DFT results

r2SCAN+rVV10 predicts that Ag<sub>6</sub>BaGe<sub>2</sub> (P4/mmm) has a cell volume of 181.6 Å³ and a number of formula units Z of 1.
r2SCAN+rVV10 gives SnSCNF (Pnma) a cell volume (Z = 4) of 388.4 Å³.
HSE06 predicts that BiOF (R-3m) has a cell volume (hexagonal axes, Z = 6) of 280.6 Å³.
r²SCAN predicts that Pt<sub>8</sub>NbTa (P4/m) has a cell volume of 156.0 Å³ and a number of formula units Z of 1.
HISS gives NiTi<sub>3</sub> (Pm-3n) a cell volume of 117.4 Å³, a number of atoms in the cell of 8 and a volume per atom of 14.68 Å³.
vdW-DF2 gives AlRh<sub>3</sub> (Pm-3m) a cell volume of 61.19 Å³ and a number of atoms in the cell of 4.
PET-MAD-S 1.6 (machine-learned potential) gives Si<sub>4</sub>GeSn<sub>3</sub> (Pmm2) a cell volume of 204.3 Å³ and a number of formula units Z of 1.
PBE+U predicts that NiTlPO<sub>4</sub> (C2/c) has a cell volume of 850.6 Å³ and a number of formula units Z of 8.
BLYP gives BiGaIn<sub>6</sub> (P4/mmm) a cell volume of 251.9 Å³ and a number of atoms in the cell of 8.
HSE06 predicts that ordered LaCd<sub>0.5</sub>Zn<sub>0.5</sub>AsO (P-4m2) has a cell volume (8 atoms) of 160.0 Å³.
r²SCAN predicts that AlInSe<sub>3</sub> (R3m) has a cell volume (hexagonal axes) of 393.9 Å³ and a number of formula units Z of 3.
r²SCAN gives GaInPSb (R3m) a cell volume (hexagonal axes) of 657.7 Å³ and a number of formula units Z of 6.
r²SCAN gives Cu2ScGaO4 (P-3m1) a cell volume (Z = 1) of 95.24 Å³.
r2SCAN+D3(BJ) predicts that AuSbO<sub>2</sub> (R-3m) has a cell volume (hexagonal axes, 12 atoms) of 192.5 Å³.
PBEsol predicts that W<sub>7</sub>Nb (P4/mmm) has a cell volume (Z = 1) of 126.9 Å³.
r2SCAN+U predicts that Pd<sub>2</sub>MnF<sub>6</sub> (P2<sub>1</sub>/c) has a cell volume of 247.3 Å³ and a number of atoms in the cell of 18.